Simulation summary

PdAuCu4Al6 (I4/mmm) / SevenNet-l3i5 (machine-learned potential) / unit cell volume 337.4 Å³ / number of atoms in the cell 24 / volume per atom 14.06 Å³